Simulation summary

1. Mg2LaTaO6 [P21/c]: MACE-MPA-0+D3(BJ) (machine-learned potential) G_Hill 71.13 GPa, modulus of elasticity (Hill average) 184.0 GPa, Poisson's ratio (Hill) 0.293, polycrystalline longitudinal sound velocity 6.252 km s⁻¹, speed of sound (shear waves, polycrystal) 3.382 km s⁻¹, θD from the mean sound velocity 485.5 K
2. gallium antimonide/In0.5Ga0.5As0.375Sb0.625 heterostructure (substrate: AlSb(001)): HSE06 with spin–orbit coupling electron barrier from GaSb into In0.5Ga0.5As0.375Sb0.625 -0.398 eV, hole barrier from GaSb into In0.5Ga0.5As0.375Sb0.625 0.177 eV, calculated bandgap of GaSb 0.466 eV, calculated bandgap of In0.5Ga0.5As0.375Sb0.625 0.245 eV
3. AmO6OsRa2 [Fm-3m]: DFT-r2SCAN magnetization 0.22 T, spin polarization at EF 100 %
4. N3WY [C2/c], at 600 K: DFT-r2SCAN lattice thermal conductivity along the a axis 3.1 W/mK, κph ∥ b 2.6 W/mK, c-axis lattice thermal conductivity 5.1 W/mK
5. BaPd4Bi2 [P42/mnm], Pb substituting for Bi, 1 in 8: DFT-PBEsol mean density of states in a window of roughly ±0.4 eV centred on EF 0.559 states/eV per atom
6. Cd8Te7Se [F-43m], interstitial Ni: the study of a defect (r²SCAN+rVV10, against HSE06's band edges) defect formation energy (DFE) with EF at the center of the band gap, under defect-favoring growth conditions 1.52 eV, interstitial E_f at EF = Eg/2 (elemental chemical potential) 1.52 eV
7. R-3m NaScO2(0001) on R-3m YOF(0001): r²SCAN+rVV10 with HSE06 band edges hole barrier from NaScO2 into YOF 3.86 eV, electron barrier from YOF into NaScO2 2.99 eV
8. Nd3O7Ta [C2221]: DFT-r2SCAN electron mass parallel to the c-axis 0.84 m_e, me*[010] 2.0 m_e, electron effective mass along the a axis 3.7 m_e